Computed values

Calculations on PuCsP2S7 [P21/c] with hybrid DFT (HSE06) yield a theoretical Eg of 3.17 eV.